First-principles data

Formula	Symmetry	Functional	Remark	Result
SnWO₅	Pmm2, orthorhombic	CHGNet 0.3.0 (machine-learned potential)	doubtful	unit-cell volume 184.2 Å³; number of formula units Z 2
Sc8As3PS4	R-3m	r²SCAN	-	unit cell volume (hexagonal axes) 908.6 Å³; number of atoms in the cell 48; volume per atom 18.93 Å³
ZrGa2-type TiAl₂	-	r²SCAN	-	unit cell volume (Z = 4) 188.5 Å³
ZrTiAu8	P4/m	r²SCAN+rVV10	-	conventional cell volume 172.4 Å³; number of formula units Z 1
Li₂Ti₃O₆	I4₁/amd, tetragonal	r²SCAN	-	unit cell volume 407.4 Å³; number of atoms in the cell 44
rock-salt SnTe	Fm-3m	LDA	-	volume of the unit cell (8 atoms) 243.9 Å³
MgCd₅Y₈Ag₂	I4/mmm, tetragonal	r²SCAN	-	cell volume V 820.3 Å³; number of formula units Z 2
ZnGa₂Se₄ (zinc gallium selenide)	Fd-3m, cubic	PBEsol	-	unit cell volume (56 atoms) 1209 Å³
A15 Mo3Si	Pm-3n	r²SCAN	-	conventional cell volume 116.6 Å³; number of formula units Z 2; volume per atom 14.57 Å³
Y₃Te₂Se₂	C2/m, monoclinic	mBEEF	-	conventional cell volume 423.3 Å³; number of atoms in the cell 14; volume per atom 30.23 Å³
Ni2SnS3	P-3m1	r²SCAN	-	volume of the unit cell 209.0 Å³; number of atoms in the cell 12; volume per atom 17.42 Å³
PbGe9	I-4m2	PBEsol	-	unit cell volume (20 atoms) 489.8 Å³
K2FeF5	C2/m	PBE+U	-	cell volume V 508.5 Å³; number of formula units Z 4
Ca₂Ir₃Si	R-3m, rhombohedral	MACE-MPA-0 (machine-learned potential)	-	volume of the conventional unit cell (hexagonal axes) 315.9 Å³; number of formula units Z 3
HfSnSe₄	C2/m, monoclinic	HSE06+D3(BJ)	-	unit cell volume (12 atoms) 290.5 Å³
RbKCl2	Fm-3m	r²SCAN	-	unit-cell volume 459.8 Å³; number of atoms in the cell 16
FeSi-type PdAl	-	PBEsol	-	conventional cell volume (8 atoms) 114.1 Å³
AsSnPS₆	R3, rhombohedral	r²SCAN	-	unit cell volume (hexagonal axes, Z = 3) 558.9 Å³; volume per atom 20.70 Å³
LiScSn₂O₆	R3, rhombohedral	rigid-ion Morse (force field)	-	cell volume (hexagonal axes) 345.6 Å³; number of atoms in the cell 30; volume per atom 11.52 Å³
Tl₃NbS₂Se₂	Fmm2, orthorhombic	PBEsol	-	unit cell volume 908.1 Å³; number of atoms in the cell 32
rutile iron dioxide	-	r²SCAN	-	cell volume (Z = 2) 59.10 Å³; volume per atom 9.850 Å³
HfTiSi₂	P2₁/m, monoclinic	SevenNet-0 (machine-learned potential)	-	unit cell volume 129.3 Å³; number of atoms in the cell 8
RbFeF₄ (rubidium tetrafluoroferrate(III))	I4₁/a, tetragonal	r²SCAN+U	-	cell volume (24 atoms) 424.3 Å³
Pt₃Zn₂Sb	P-3m1, trigonal	OFR2	-	cell volume V 97.07 Å³; number of formula units Z 1; volume per atom 16.18 Å³